Calculated properties

V$_3$B$_2$ (space group P4/mbm) by DFT (PBE) -> shear modulus 201 GPa, Young's modulus E 479 GPa
Ti$_2$NbAl (space group I4/mmm) by DFT (r2SCAN) -> shear modulus 42 GPa, Young's modulus E 115 GPa
scheelite-type CeGeO$_4$ by r²SCAN+U -> shear modulus 67 GPa, Young's modulus E 179 GPa
Li$_2$Pt (space group P6/mmm) by DFT (r2SCAN) -> shear modulus 22 GPa, Young's modulus E 59 GPa